r²SCAN shifted to the HSE06 gap gives MnIn₂IO₈ (space group Cmmm, orthorhombic) a calculated energy difference ΔE (absorption onset minus band gap) of 1.08 eV, a photon energy at which the direct absorption coefficient reaches 10 μm⁻¹ of 4.33 eV, a linear absorption coefficient (direct transitions, 589 nm) of 0.00 per μm and an ideal solar cell efficiency η (thickness L = 0.5 μm, direct absorption) of 1.2 %. r²SCAN+rVV10 shifted to the HSE06 gap gives Rb3NiO2 (space group P42/mnm) a calculated energy difference ΔE (absorption onset minus band gap) of 0.96 eV, a photon energy at which the direct absorption coefficient reaches 10 μm⁻¹ of 4.30 eV, a linear absorption coefficient (direct transitions, 589 nm) of 0.00 per μm and an ideal solar cell efficiency η (thickness L = 0.5 μm, direct absorption) of 1.8 %. r²SCAN+rVV10 shifted to the HSE06 gap predicts that K₂UNp₂S₆ (space group C2/m, monoclinic) has a calculated energy difference ΔE (absorption onset minus band gap) of 0.11 eV, a photon energy at which the direct absorption coefficient reaches 10 μm⁻¹ of 2.22 eV, a linear absorption coefficient (direct transitions, 589 nm) of 0.00 per μm and an ideal solar cell efficiency η (thickness L = 0.5 μm, direct absorption) of 17.9 %. r²SCAN+rVV10 shifted to the HSE06 gap predicts that Tl₂NpGeSe₄ (space group P2/m, monoclinic) has a calculated energy difference ΔE (absorption onset minus band gap) of 0.30 eV, a photon energy at which the direct absorption coefficient reaches 10 μm⁻¹ of 2.18 eV, a linear absorption coefficient (direct transitions, 589 nm) of 6.1 per μm and an ideal solar cell efficiency η (thickness L = 0.5 μm, direct absorption) of 23.7 %. r²SCAN+rVV10 shifted to the HSE06 gap predicts that Na₂Sr₃PaS₆ (space group C2/m, monoclinic) has a calculated energy difference ΔE (absorption onset minus band gap) of 0.20 eV, a photon energy at which the direct absorption coefficient reaches 10 μm⁻¹ of 4.74 eV, a linear absorption coefficient (direct transitions, 589 nm) of 0.00 per μm and an ideal solar cell efficiency η (thickness L = 0.5 μm, direct absorption) of 10.3 %. r²SCAN+U shifted to the HSE06 gap predicts that AgNi₂RuO₆ (space group R3, rhombohedral) has a calculated energy difference ΔE (absorption onset minus band gap) of 0.12 eV, a photon energy at which the direct absorption coefficient reaches 10 μm⁻¹ of 1.35 eV, a linear absorption coefficient (direct transitions, 589 nm) of 47 per μm and an ideal solar cell efficiency η (thickness L = 0.5 μm, direct absorption) of 29.3 %. r²SCAN shifted to the HSE06 gap + spin-orbit coupling predicts that AgInI₄ (space group I4̄, tetragonal) has a calculated energy difference ΔE (absorption onset minus band gap) of 0.03 eV, a photon energy at which the direct absorption coefficient reaches 10 μm⁻¹ of 3.15 eV, a linear absorption coefficient (direct transitions, 589 nm) of 0.00 per μm and an ideal solar cell efficiency η (thickness L = 0.5 μm, direct absorption) of 10.7 %. r²SCAN shifted to the HSE06 gap predicts that Rb3TaF7 (space group Cm) has a calculated energy difference ΔE (absorption onset minus band gap) of 1.08 eV, a photon energy at which the direct absorption coefficient reaches 10 μm⁻¹ of 8.57 eV, a linear absorption coefficient (direct transitions, 589 nm) of 0.026 per μm and an ideal solar cell efficiency η (thickness L = 0.5 μm, direct absorption) of 6.4 %.